Computed values

Formula  Space group  System  Method  E_vac − E_VBM [eV]
NaCrF₆  Pnma, No. 62  (1 0 1) surface plane, terminated by 2 F (out of 3 F), with F, F (out of 3 F) and Cr beneath, from the bulk band edges  r2SCAN+U  9.13
Sr₃BCNCl₂  Pnma, No. 62  (1 0 0) surface plane, Cl-terminated, with Cl beneath, from the bulk band edges  r²SCAN  4.56
BaGa2Se4  Cccm  (010) surface, ending in half a plane of Ba over Se, from the bulk band edges  HSE06  4.49
SrY2O4  Pnma  (001) surface, ending in O over O and Sr, from the bulk band edges  HSE06  6.31
MgFeF₄  Cmmm, No. 65  (1 1 0) surface plane, F-terminated, with Mg beneath, from the bulk band edges  r2SCAN+U  6.17
Ca2MgCrN4  Pmn21  (010) surface, ending in Ca2N2 over MgCr, from the bulk band edges  r²SCAN  3.26
LiGaSiO4  Pna21  (110) surface, ending in Li over O and LiO, from the bulk band edges  HSE06  8.69
Sn₂Ge₃SeTe₄  Imm2, No. 44  (0 1 0) surface plane, 12.0-Å-thick slab  LDA  4.10
Cs₂HgAsBr₆  Fm-3m, No. 225  (1 1 1) surface plane  r2SCAN+rVV10  5.89
Ca₅As₄P₄  C2/m, No. 12  (1 1 0) surface plane, terminated by a half-occupied layer of Ca, with As beneath, from the bulk band edges  HSE06  3.80
MgZnS₂  P-4m2, No. 115  (1 0 0) surface plane, ZnS-terminated, with MgS beneath, from the bulk band edges  HSE06  7.29
Ba₆SnNb₄O₁₈  R-3m, No. 166  (10-17) surface plane, terminated by a half-occupied layer of O, with NbO₂, 2 O and Nb beneath, from the bulk band edges  r²SCAN  5.67
La₃SiN₄F  Pnma, No. 62  (0 1 1) surface plane, F-terminated, with La beneath, from the bulk band edges  HSE06  3.09
Bi₂PoSe₂  R-3m, No. 166  (0001) surface plane  r2SCAN+rVV10  5.89
clinopyroxene CaZnGe2O6  C2/c  (110) surface, ending in O over ZnO, from the bulk band edges  r²SCAN  7.61
MnPt₃O₈  R-3m, No. 166  (0001) surface plane, terminated by 4 O, with MnPt₃ beneath, from the bulk band edges  HSE06  8.41
NaVSi2O6  C2/c  (11-1) surface, ending in NaO over Si, from the bulk band edges  r2SCAN+U  5.62
InSe  -  two-dimensional structure  vdW-DF-C09  5.88
AgMg₂GaTe₄  I-42m, No. 121  (0 0 1) surface plane, terminated by a half-occupied layer of Mg, with 2 Te beneath, from the bulk band edges  r2SCAN+rVV10  6.35
Pb₅S₃SeTe  Imm2, No. 44  (1 0 0) surface plane, 4.3-Å-thick slab  HSE06  4.49
GeSbTe₃  R-3, No. 148  (10-14) surface plane, Te-terminated, with Ge beneath, from the bulk band edges  HSE06  5.11
Mg₆ZrO₈  Fm-3m, No. 225  (1 0 0) surface plane, Mg₂ZrO₄-terminated, with O beneath, from the bulk band edges  HSE06  5.97
LaY₂TaO₇  Cmcm, No. 63  (1 1 0) surface plane, terminated by a half-occupied layer of O, with 3 O beneath, from the bulk band edges  r²SCAN  7.20
Cd₄Te₃S  Pmm2, No. 25  (0 0 1) surface plane, terminated by a half-occupied layer of Cd, with TeS beneath, from the bulk band edges  r2SCAN+rVV10  5.32